Crystal & Symmetry & Functional & Net magnetic moment per formula unit [μB] \\
\hline
Rb$_2$SCl$_6$ & Fm$\bar{3}$m & r²SCAN+rVV10 & 0.00 \\